[r²SCAN] Sc3GaInN5 (Imm2): cell volume V = 225.7 Å³, number of atoms in the cell = 20
[PBEsol] Na2MnI5Br (I4mm): cell volume (Z = 2) = 646.0 Å³
[r2SCAN+U] Sr3NiO5 (C2/c): unit cell volume (Z = 12) = 1487 Å³
[PBEsol] W2RuNi (I4/mmm): unit cell volume (Z = 2) = 110.0 Å³